Simulation summary

- CsLuW2O8 [No. 13]: r2SCAN VB1–VB2 splitting 0.00 eV
- KAcTe2 [R-3m]: r²SCAN+rVV10 enthalpy of formation -1.76 eV per atom
- BaZnAs [No. 12]: r²SCAN+rVV10 unscreened plasma frequency 0.46 eV, root-mean-square Fermi velocity 2.18 ×10⁵ m/s, figure of merit ρ0λ 550 ×10⁻¹⁶ Ω m², ħω_p,min 0.30 eV, maximum Drude plasma frequency 0.58 eV, ρ0λ along the best axis 377 ×10⁻¹⁶ Ω m²
- Ba2InGe2 [P4/mbm]: r2SCAN ε″ (interband, 3 eV) 9.0, ε″ (interband, 5 eV) 8.0
- Mn2Zn [No. 139]: r2SCAN magnetic moment per atom 0.00 Bohr magnetons per atom
- PbGe [No. 25]: r2SCAN mean atomic volume 31.9 A^3/atom
- zirconium digermanide [No. 70]: r2SCAN unscreened Drude ħω_p 5.47 eV, lowest principal unscreened plasma frequency 5.26 eV, energy of the lowest-lying plasmon 17.91 eV, solar energy absorption of an opaque layer 40 %, daylight transmittance of a 10 nm film 19 %, width of the energy range where the principal components of Re ε differ in sign 0.00 eV
- Mn2OF3 [No. 63]: r²SCAN+U DOS effective mass md* of the conduction band 0.71 mₑ, CB effective density of states at room temperature 1.5e+19 cm^-3, spacing of the two lowest conduction bands in the spin channel of the CBM 0.78 eV, energy of the opposite-spin conduction band minimum above the CBM 2.59 eV, mh 2.2 mₑ, DOS effective mass m*_DOS (holes) 5.0 mₑ
- Cu3Sc2InO6 [No. 12]: PBEsol effective mass of electrons 0.76 mₑ
- cesium hexachloroiridate(IV) [No. 225], (331) slab, terminated by 2 Cl, with CsCl beneath: r²SCAN+rVV10 magnetic moment within the atomic spheres of the uppermost Ir atoms 0.58 μ_B
- Hf4NiB [C2/m]: r2SCAN crystal density 12.61 g/cm³, signed distance to the hull of all other phases (positive above) 59 meV atom⁻¹, cohesive energy Ec 6.42 eV per atom, density of states at the Fermi level 0.70 per eV per atom
- SiTe2 [P21/c]: r²SCAN+rVV10 phonon free energy at 50 K 30 meV atom⁻¹, phonon free energy at 100 K 23 meV atom⁻¹, phonon free energy at 200 K -3 meV atom⁻¹, phonon free energy at 298 K -39 meV atom⁻¹, phonon free energy at 600 K -192 meV atom⁻¹, phonon free energy at 1000 K -453 meV atom⁻¹